Simulation summary

orthorhombic Bi₂MoO₆ (Aea2) / HSE06 / energy of formation -1.54 eV/atom
rhombohedral Sn₃Si₄C₃ (R3m), +1% biaxial strain parallel to (0001) / LDA (remark: doubtful) / density of states within about 0.2 eV of the Fermi level 0.206 states/eV per atom
rhombohedral EuPdF₆ (R-3) / r²SCAN / mean electron mass 3.20 m_e
orthorhombic Sc₅Ti₅Sn₆ (Amm2), Sn-119 Mossbauer data / r²SCAN / mean isomer shift against CaSnO3 or SnO2 1.72 mm/s
Sr2ZrO2Te2 (I4/mmm) / GGA-PBEsol / hole mass (harmonic mean over directions) 0.261 m_e / shear modulus (Hill average) 43.34 GPa / Young's modulus (Hill average) 104.7 GPa / elastic constant C11 165.3 GPa / elastic constant C12 74.10 GPa
C24H32N2O4 (P-1) / HSE06 / computed band gap 1.81 eV
tetragonal LaCuAuGe₂ (I-4m2), (100) surface, 8.5 Å slab / SevenNet-0 (machine-learned potential) / surface energy 0.77 J/m2
Mg2CoZn3 (R-3m) / r²SCAN / share of sunlight that a flat surface absorbs 35 % / transmittance of daylight through a film 200 nm thick 0.00 % / plasmonic quality −ε1/ε2 at 555 nm 0.41 / reflectance at 555 nm 64 %
trigonal Er₅Rh₂B₉ (P-3m1) / a learned potential, on a structure that the potential relaxed and DFT didn't / volume by a learned potential, on a structure that it relaxed and DFT didn't 12.44 Å³ per atom / formation energy by a learned potential, on a structure that it relaxed and DFT didn't -0.619 eV per atom / energy above rivals by a learned potential, on a structure that it relaxed and DFT didn't 102 meV per atom
rhombohedral CsLi₆NbO₆ (R-3m) / r²SCAN / energy above hull 24 meV/atom / cohesive energy 4.69 eV/atom / density 4.10 g/cm³
Sc3As2S (Immm), (010) surface, 5.3 Å film / GGA-PBEsol (remark: doubtful) / work function 3.67 eV
Mg3Au4Zn (P4/mmm) / r²SCAN / phonon-limited resistivity at 300 K along the best direction in r2SCAN 7.43 μΩ cm / ratio of the highest to the lowest resistivity by direction in r2SCAN 1.39 / phonon-limited resistivity at 77 K by Ziman's formula in r2SCAN 1.85 μΩ cm / rise of the phonon-limited resistivity with temperature at 300 K in r2SCAN 0.342 % per K / Drude lifetime of the electrons at 300 K in r2SCAN 8.8 fs / plasma energy in r2SCAN 8.22 eV